First-principles data

crystal  symmetry  functional  unit cell volume (hexagonal axes) [Å³]  number of formula units Z  volume per atom [Å³]
Sn<sub>3</sub>C<sub>6</sub>Si  R3m  DFT-PBEsol  388.4  3  12.95